Simulation summary

When CuIr$_{3}$O$_{8}$ (Cmmm) is calculated with DFT-r2SCAN, the unit-cell volume is 250.3 Å³, the number of atoms in the cell is 24 and the volume per atom is 10.43 Å³.

We ran DFT-HSE06 on Ir$_{4}$CuAl$_{3}$ (Fmmm) and found that its unit cell volume is 421.9 Å³ and its number of atoms in the cell is 32.

When potassium tetraborate (K$_{2}$B$_{4}$O$_{7}$) (P-1) is calculated with DFT-HSE06, the volume of the unit cell is 630.2 Å³ and the number of atoms in the cell is 52.

We ran MACE-MPA-0 (machine-learned potential) on SrIrRhO6 (P312) and found that its unit cell volume is 130.8 Å³, its number of atoms in the cell is 9 and its volume per atom is 14.54 Å³.

When MoSiSe$_{4}$ (P-3m1) is calculated with vdW-DF-cx, the volume of the conventional unit cell (Z = 2) is 248.0 Å³ and the volume per atom is 20.67 Å³.

When Ge$_{2}$SnN$_{4}$ (P2$_{1}$/m) is calculated with PET-MAD-S 1.6 (machine-learned potential), the conventional cell volume is 192.4 Å³ and the number of formula units Z is 2.

When Li$_{4}$Au$_{2}$GaPb (R3m) is calculated with PET-OMAD-S (machine-learned potential), the cell volume V (hexagonal axes, Z = 3) is 389.7 Å³ and the volume per atom is 16.24 Å³.

When Al$_{4}$S$_{4}$BrClI$_{2}$ (P1) is calculated with r2SCAN+D3(BJ), the conventional cell volume is 337.5 Å³ and the number of formula units Z is 1.

We ran DFT-r2SCAN on SbBPAs (R3m) and found that its unit-cell volume (hexagonal axes) is 262.5 Å³ and its number of formula units Z is 3.

We ran LAK on Ni$_{3}$Al$_{4}$ (R-3m) and found that its cell volume V (hexagonal axes, 21 atoms) is 278.1 Å³.

When FeRhPtAl (Pmmm) is calculated with optB88-vdW, the cell volume is 56.81 Å³ and the number of formula units Z is 1.

We ran r2SCAN+D3(BJ) on rhombohedral bismuth selenide and found that its cell volume V (hexagonal axes) is 434.9 Å³ and its number of atoms in the cell is 15.

We ran r2SCAN+U+rVV10 on CrV$_{2}$I$_{6}$ (C2/m) and found that its cell volume is 592.4 Å³ and its number of formula units Z is 2.

When WTiSSe$_{3}$ (P3m1) is calculated with rev-vdW-DF2, the cell volume V (6 atoms) is 122.9 Å³ and the volume per atom is 20.48 Å³.

We ran DFT-PBEsol on tetragonal silicon disulfide and found that its volume of the unit cell (12 atoms) is 260.5 Å³.

When Mg$_{2}$Zr$_{2}$Pt$_{3}$ (R-3m) is calculated with PET-OMat-S (machine-learned potential), the cell volume (hexagonal axes) is 406.8 Å³, the number of formula units Z is 3 and the volume per atom is 19.37 Å³.

When MgZn$_{2}$Be$_{2}$Te$_{5}$ (I-4m2) is calculated with DFT-r2SCAN, the volume of the conventional unit cell (Z = 6) is 1623 Å³ and the volume per atom is 27.05 Å³.

When Ca2RhCu3 (R-3m) is calculated with DFT-r2SCAN, the unit cell volume (hexagonal axes, 18 atoms) is 302.6 Å³ and the volume per atom is 16.81 Å³.

When Ba$_{2}$BiTaO$_{6}$ (P4/mmm) is calculated with DFT-PBE, the unit cell volume (10 atoms) is 162.7 Å³ and the volume per atom is 16.27 Å³.

We ran DFT-PBEsol on Sc$_{4}$P$_{3}$N (Pm-3m) and found that its unit cell volume is 131.9 Å³ and its number of formula units Z is 1.

When Gd$_{10}$RhCd$_{3}$ (P6$_{3}$/mmc) is calculated with PBE+U, the unit cell volume is 825.2 Å³ and the number of formula units Z is 2.

When V$_{7}$Pd (Im-3m) is calculated with HISS, the volume of the conventional unit cell (Z = 2) is 208.1 Å³ and the volume per atom is 13.01 Å³.

We ran DFT-r2SCAN on MoWTl$_{2}$O$_{8}$ (Cmmm) and found that its conventional cell volume is 316.8 Å³, its number of formula units Z is 2 and its volume per atom is 13.20 Å³.

When SnPb$_{2}$Se$_{4}$ (Cm) is calculated with rVV10, the volume of the unit cell (Z = 4) is 846.9 Å³.